Computed values

At the r²SCAN+rVV10 level, AgAmBr6 in C2/m shows a total magnetic moment of 0.00 μB/formula unit.

At the r²SCAN+rVV10 level, V6GeAs in Pm-3 shows a total magnetic moment of 0.00 μB/formula unit.